DFT results

monolayer BiOI on TiSe2 | r2SCAN+rVV10 | unrelaxed work of separation W_sep 0.227 J m⁻² | height of the monolayer above the substrate surface 3.568 Å | WF of the contact 5.521 eV | ΔE_vac on adding the sheet -0.126 eV
Hf2Se3S3 in Pm, n-type carriers | HSE06 with spin–orbit coupling | S (900 K, doping 1e+18 cm⁻³) -707 μV/K | S (900 K, doping 1e+19 cm⁻³) -519 μV/K | S (900 K, doping 1e+20 cm⁻³) -321 μV/K | S (900 K, doping 1e+21 cm⁻³) -128 μV/K
L12 Ni3Pd, double counting: fixed, kelvin: 600 | PBEsol+DMFT at 600 K with a fixed double counting, paramagnetic | calculated paramagnetic-phase band gap from dynamical mean-field theory 0.0 eV | m*/m_band (DMFT) 2.10 | γ_DMFT per f.u. 77.3 mJ/(mol K²) | maximum persistent local moment μ_loc (one Cartesian component, paramagnetic DMFT) 0.40 μ_B | maximum instantaneous local moment along a single axis (DMFT) 1.05 μ_B
half-Heusler TiPtGe in F-43m | AMSET (on r2SCAN's bands) | electron mobility μn in the solar cell 185.4 cm²/(V s) | μp in the cell 65.2 cm²/(V s)
LaAg3Ga in Cm | r2SCAN | stiffness matrix element C11 105 GPa | stiffness matrix element C12 71.1 GPa | stiffness matrix element C13 69.2 GPa | stiffness matrix element C22 111 GPa | stiffness matrix element C23 64.1 GPa | stiffness matrix element C33 76.0 GPa
MgMnGe in Pnma, double counting: fixed, bands: r2scan, kelvin: 600 | r2SCAN+DMFT at 600 K with a fixed double counting | relative change in resistivity for a tenfold reduction in the assumed scattering rate 1 % | thermoelectric power factor S²σ of the paramagnetic phase at 600 K from DMFT 0.3 μW/(cm K²) | paramagnetic DMFT electronic thermal conductivity at 600 K 5.2 W/(m K)
orthorhombic Sr2PdO3(001) on orthorhombic LaOS(110) | r2SCAN+rVV10 with HSE06 band edges | VBO (Sr2PdO3 − LaOS) -0.93 eV | CBO (Sr2PdO3 − LaOS) -1.41 eV
La2NiAg2 in C2/m | r2SCAN | elastic shear modulus 16.8 GPa | Young's modulus (Y) 45.9 GPa | Poisson ratio 0.37 | calculated density 7.41 g/cc | bulk modulus −V(∂P/∂V) 58.8 GPa | universal anisotropy 0.49